Calculated properties

We ran DFT (r2SCAN) on the Mn 2p core level of MnB4 in Pnnm, orthorhombic (reference: ferromagnetic MnP, in space group 62) and found that its binding energy relative to the Fermi level is 639.23 eV, its core-level ΔEb is 0.53 eV, its core-level shift excluding final-state screening is 0.26 eV and its final-state screening contribution to the chemical shift is 0.27 eV.

When the Ti 2p core level of AlTiN2 in P4/mmm, tetragonal (reference: titanium, in space group 194) is calculated with DFT (r2SCAN), the binding energy relative to the Fermi level is 454.63 eV, the core-level ΔEb is 0.83 eV, the core-level shift excluding final-state screening is 1.05 eV and the final-state screening contribution to the chemical shift is -0.21 eV.

When the Mo 3d core level of VMoO2 in Pc, monoclinic (reference: molybdenum, in space group 229) is calculated with DFT (r2SCAN), the binding energy relative to the Fermi level is 227.47 eV, the core-level ΔEb is -0.43 eV, the core-level shift excluding final-state screening is -0.48 eV and the final-state screening contribution to the chemical shift is 0.05 eV.

We ran DFT (r2SCAN) on the Ge 3d core level of Ti3GeC2 MAX phase (reference: germanium, in space group 227) and found that its binding energy relative to the Fermi level is 28.85 eV, its core-level ΔEb is -0.51 eV, its core-level shift excluding final-state screening is -0.16 eV and its final-state screening contribution to the chemical shift is -0.34 eV.